Calculated properties

With hybrid DFT (HSE06), we obtain for CaSnF6 (space group R-3) a theoretical direct band gap of 8.15 eV, a theoretical energy gap including spin-orbit interaction of 8.14 eV and a theoretical smallest direct gap including spin–orbit coupling (SOC) of 8.14 eV. Calculations on Sr2Al2Si2P3N3 (space group P1) with vdW-DF3-opt1 (remark: doubtful) yield a hole effective mass (harmonic mean over directions) of 0.662 m_e. With MACE-MPA-0 (machine-learned potential), we obtain for ZnSc2InN (space group P4/mmm) (cell parameters taken from MgSc2InN) a frequency of the lowest Γ-point optical mode (negative values denote imaginary frequencies) of -78.20 cm^-1. Calculations on a LaSF (001) (P4/nmm)/YCuS2 (100) (Pnma) stack with r²SCAN+rVV10 yield a work of separation of 0.85 J/m2, a shortest interatomic distance across the interface of 2.78 Å and an interface dipole potential of -0.31 eV. Calculations on As on Se's site in trigonal Se (space group P3121) (in the growth that favours it most) with r²SCAN+rVV10 with HSE06 band edges yield a formation energy at the VBM for charge state -1 of 1.39 eV. With r²SCAN shifted to the HSE06 gap + SOC, we obtain for Tl2Ca3Br8 (space group C2/m) a long-wavelength refractive index of 1.84, a high-frequency dielectric constant ε∞ of 3.40, a real part of the complex refractive index at 589 nm of 1.90, a long-wavelength birefringence of 0.035, a birefringence Δn at 589 nm of 0.042 and a νd of 22. Calculations on ordered RbGaSe1.5S0.5 (space group P1) with DFT (r2SCAN) yield a hole effective mass (harmonic mean over directions) of 1.463 m_e, a polycrystalline shear modulus in the Voigt-Reuss-Hill approximation of 7.48 GPa, an isotropic Young's modulus in the Voigt–Reuss–Hill (VRH) scheme of 19.38 GPa, a Poisson's ratio (Voigt–Reuss–Hill average) of 0.295, a speed of sound (longitudinal, polycrystalline) of 2.597 km/s and a S-wave velocity of the polycrystalline material of 1.399 km/s. With r²SCAN+rVV10, we obtain for a Mo (110) (Im-3m)/HfO2 (10-1) (P21/c) stack (remark: this method failed a lab check: work of separation) a work of separation of 1.81 J/m2. With DFT (r2SCAN), we obtain for the (100) surface of Mo4Co2C (space group Fd-3m) (ending in 2 Co over Mo) a WF of 4.5 eV. Calculations on CaRh3Ga2 (space group P6/mmm) with PET-MAD-S 1.6 (machine-learned potential) yield a polycrystalline shear modulus in the Voigt-Reuss-Hill approximation of 67.02 GPa, an isotropic Young's modulus in the Voigt–Reuss–Hill (VRH) scheme of 172.3 GPa, an elastic tensor component C11 of 202.5 GPa, an elastic tensor component C12 of 69.64 GPa, an elastic tensor component C13 of 106.1 GPa and an elastic tensor component C33 of 258.3 GPa. With DFT (r2SCAN), we obtain for the (111) facet of C15 TmIr2 (a half layer of Tm termination above Ir and, on the other side, a half layer of Tm termination above 3 Ir) a mean specific surface energy of 2.26 J/m2 and a tensile surface stress averaged over both faces and all in-plane directions of 2.6 N/m. Calculations on Hf2PtZn (space group Amm2) with DFT (r2SCAN) yield a C44 of 22.9 GPa, a C55 of 92.9 GPa and a C66 of 110 GPa. With DFT (r2SCAN), we obtain for Hf2Zn2Ga (space group C2/m) a mean imaginary part of the interband dielectric function from 800 to 2500 nm of 37. Calculations on Cr2Ti3Nb(PO4)6 (space group P1) with r²SCAN+U yield a bulk-to-shear modulus ratio of 2.58, a longitudinal wave velocity of 7.70 km/s, a sound velocity vT (shear mode) of 3.89 km/s, a mean sound velocity vm of 4.36 km/s, a θD of 557 K and a κph,min of 1.6 W/m-K. With HSE06 + SOC, we obtain for 1T-stannic selenide an intrinsic σ/τ along the a axis at 600 K of 0.00021 ×10¹⁸ per Ω m s, an intrinsic σ/τ along the a axis at 900 K of 0.019 ×10¹⁸ per Ω m s, a c-axis electrical conductivity per relaxation time σ/τ of the undoped material at 600 K of 0.00013 ×10¹⁸ per Ω m s and a c-axis electrical conductivity per relaxation time σ/τ of the undoped material at 900 K of 0.011 ×10¹⁸ per Ω m s. With HSE06+TS (on r²SCAN+rVV10's structures), we obtain for NaOH·H2O (space group Pbca) (scheme: MBD-FI, parts: layers) an E_exf (HSE06+TS) of 43.6 meV Å⁻².